Computed values

DFT (r2SCAN) predicts that lithium hexahydridoplatinate(IV) (space group Fm-3m, no. 225) has an atomization energy per atom with SOC of 2.91 eV/atom.
DFT (r2SCAN) gives RbLi6TaO6 (space group R-3m, no. 166) an atomization energy per atom with SOC of 4.86 eV/atom.
DFT (r2SCAN) predicts that La2MgIrO6 (space group R-3, no. 148) has an atomization energy per atom with SOC of 6.07 eV/atom.